DFT results

| Compound | Space group | Theory | Mean atoms-in-molecules (AIM) basin volume for Sc [Å3] | Mean atoms-in-molecules (AIM) basin volume for Mg [Å3] |
|---|---|---|---|---|
| ScMg4 | I4/mmm, #139 | r2SCAN | 19.5 | 23.7 |